DFT results

GaSn4 [C2/m]; r2SCAN; volume 26.0 Å³ per atom
As2InPd7Te2 [I4/mmm, #139]; r2SCAN; volume 19.3 Å³ per atom
InGa2AlSb4 [Fmm2]; PBEsol; volume 30.2 Å³ per atom
chalcopyrite cadmium tin arsenide, -1.5% (001) biaxial strain; mBEEF; volume 28.2 Å³ per atom
AgNi4Sn [F-43m, #216]; r2SCAN; volume 13.1 Å³ per atom
HfNi2Si2 [I4/mmm, #139], at p = 5 GPa; LDA; volume 12.7 Å³ per atom
AgGa2Nb [P4/mmm, #123]; vdW-DF3-opt1; volume 16.0 Å³ per atom
Al2FeRh [P-3m1, #164]; r2SCAN; volume 14.3 Å³ per atom
Ag2AlScTe4 [I-4, #82]; r2SCAN+rVV10; volume 31.8 Å³ per atom
MoPd4Pt4 [I4/mmm, #139]; r2SCAN; volume 15.1 Å³ per atom
As4HfNi2Pd2Ti2 [Pm, #6]; r2SCAN; volume 15.9 Å³ per atom
Ca3Pt2 [R-3, #148]; r2SCAN; volume 25.0 Å³ per atom